Calculated properties

Q: What does r²SCAN give for CsSb$_{2}$F$_{7}$ (space group C2/c, monoclinic)?
A: The total magnetic moment per formula unit is 0.00 μB.

Task: estimate the r²SCAN result for Ti$_{53}$GaC$_{27}$N$_{27}$ (space group P1, triclinic).
Answer: total magnetic moment per formula unit 0.00 μB

Q: What does r²SCAN give for SrCu3Sn4O12 (space group Im-3)?
A: The total magnetic moment per formula unit is 3.0 μB.

Q: What does r²SCAN give for Na$_{2}$BiO$_{3}$ (space group C2, monoclinic)?
A: The total magnetic moment per formula unit is 0.00 μB.

Task: estimate the LDA result for Li2TaOsO6 (space group R3) (remark: other calculations of this phase find no net moment).
Answer: total magnetic moment per formula unit 1.40 μB

Q: What does r²SCAN give for Ca$_{3}$LuNiO$_{6}$ (space group R$\bar{3}$c, rhombohedral) (remark: another spin order may be lower)?
A: The total magnetic moment per formula unit is 1.00 μB.

Task: estimate the r²SCAN result for i-MAX Sc$_{2}$V$_{4}$Al$_{3}$C$_{3}$ (space group C2/c, monoclinic).
Answer: total magnetic moment per formula unit 0.73 μB

Q: What does r²SCAN give for CsBi$_{2}$F$_{7}$ (space group Cmm2, orthorhombic)?
A: The total magnetic moment per formula unit is 0.00 μB.

Q: What does r2SCAN+rVV10 give for Cs$_{2}$ReI$_{5}$Br (space group I4mm, tetragonal)?
A: The total magnetic moment per formula unit is 0.00 μB.

Task: estimate the HSE result for GaAl$_{2}$P$_{3}$ (space group Cc, monoclinic).
Answer: total magnetic moment per formula unit 0.00 μB

Task: estimate the r²SCAN result for BaGaSnH (space group R3m, rhombohedral).
Answer: total magnetic moment per formula unit 0.00 μB

Q: What does r²SCAN give for Ba$_{2}$SmMgN$_{3}$ (space group P4/mmm, tetragonal) (remark: 4f moments left out)?
A: The total magnetic moment per formula unit is 0.00 μB.

Task: estimate the GGA-PBEsol result for KPtSi (space group Pnma, orthorhombic).
Answer: total magnetic moment per formula unit 0.00 μB

Q: What does r2SCAN+U give for FeVSbO$_{6}$ (space group P4$_{2}$nm, tetragonal)?
A: The total magnetic moment per formula unit is 0.00 μB.

Q: What does mTASK give for MgCr$_{3}$VTe$_{8}$ (space group R3m, rhombohedral) (remark: another spin order may be lower)?
A: The total magnetic moment per formula unit is 9.32 μB.

Q: What does r2SCAN+D3 give for MoF$_{5}$ (space group C2/m, monoclinic) (remark: D3 may have made this false)?
A: The total magnetic moment per formula unit is 0.00 μB.

Q: What does r²SCAN give for PrPdSb (space group P63/mmc) (remark: 4f moments left out)?
A: The total magnetic moment per formula unit is 0.00 μB.

Task: estimate the r2SCAN+rVV10 result for Ca$_{7}$Mg$_{2}$Sb$_{2}$Te$_{6}$ (space group R$\bar{3}$m, rhombohedral).
Answer: total magnetic moment per formula unit 0.00 μB

Task: estimate the GGA-PBEsol result for Fe$_{6}$Cu$_{3}$PdRu$_{2}$ (space group P4/mmm, tetragonal) (remark: another spin order may be lower).
Answer: total magnetic moment per formula unit 13.23 μB

Q: What does vdW-DF3-opt2 give for PdSeS (space group P2$_{1}$, monoclinic)?
A: The total magnetic moment per formula unit is 0.00 μB.

Q: What does r²SCAN give for VNi$_{2}$Ru (space group P4/mmm, tetragonal)?
A: The total magnetic moment per formula unit is 0.71 μB.

Q: What does r2SCAN+rVV10 give for Np$_{2}$Br$_{3}$Cl$_{3}$ (space group P$\bar{6}$, hexagonal)?
A: The total magnetic moment per formula unit is 0.00 μB.

Q: What does r²SCAN give for Sc$_{3}$Mn$_{2}$Si$_{3}$ (space group Cmcm, orthorhombic)?
A: The total magnetic moment per formula unit is 0.00 μB.

Task: estimate the r²SCAN result for Ni$_{2}$GaAl$_{2}$ (space group I4mm, tetragonal).
Answer: total magnetic moment per formula unit 0.00 μB